Calculations on Mg4LaIn3 (P4/mmm) with r2SCAN yield a density of states within about 0.2 eV of the Fermi level of 0.364 states/eV per atom, a shear modulus (Hill average) of 27.56 GPa, a Young's modulus (Hill average) of 69.13 GPa, an elastic constant C11 of 81.36 GPa, an elastic constant C12 of 27.66 GPa and an elastic constant C13 of 31.20 GPa.
With r2SCAN, we obtain for HfMnAu4 (C2/m) a bulk modulus of 146 GPa.
Calculations on FeAu3O6 (C2/m) with r2SCAN+U yield a Neel temperature of 60 K, a mean field temperature of 78 K, a Curie Weiss temperature of -87 K, a magnon bandwidth of 9.1 meV, a fastest magnon speed of 6.8 km/s and a slowest magnon speed of 3.0 km/s.
With r2SCAN with spin–orbit coupling, we obtain for Hg2PCl2 (C2/m) a valence spin splitting of 0.00 meV, a valence spin splitting coefficient α of 0.00 eV Å, a conduction spin splitting of 0.00 meV and a conduction spin splitting coefficient α of 0.00 eV Å.
With r2SCAN, we obtain for ScRuAuZn (Pmmm) a mean Bader charge (Sc) of 1.58 e, a mean Bader charge (Ru) of -0.73 e, a mean Bader charge (Au) of -1.09 e and a mean Bader charge (Zn) of 0.23 e.
Calculations on Ni2NbAl (Fm-3m) with vdW-DF-cx yield a magnetic moment of 0.0 μB per atom.
Calculations on CuFeSb (P4/nmm) with PBEsol+DMFT yield a largest lasting moment of a d shell in the paramagnet of 1.623 μB, a largest instantaneous moment of a d shell of 2.214 μB and a mass enhancement of the quasiparticles of 3.671.
With r2SCAN, we obtain for BaNi5Ga3 (Cmcm) a nearest neighbours (Ni–Ga) of 2.32 Å, a nearest neighbours (Ni–Ni) of 2.42 Å and a nearest neighbours (Ba–Ga) of 3.28 Å.
Calculations on TlVHCl6 (P1) with r2SCAN+U+rVV10 shifted to the HSE06 gap yield a refractive index at 589 nm (at 31° from a) of 2.01, a refractive index at 589 nm (at 39° from c) of 2.05 and a refractive index at 589 nm (at 28° from b) of 2.09.
Calculations on scheelite-type NaTcO4 (I41/a) with r2SCAN yield an elastic constant (C16) of -0.4 GPa.
Calculations on NaBi2ScO6 (R3) with HSE06 yield a calculated least direct gap of 1.78 eV, a calculated band gap with spin-orbit coupling of 1.70 eV and a calculated least direct gap with spin-orbit coupling of 1.73 eV.
Calculations on FeU2S5 (C2/c) with r2SCAN yield a highest phonon frequency of 341 cm-1, a highest longitudinal phonon frequency at gamma of 339 cm-1, a mean phonon frequency of 184 cm-1, a Debye temperature of the mean phonon frequency of 353 K, a widest phonon gap of 0 cm-1 and a zero point energy of 34.2 meV/atom.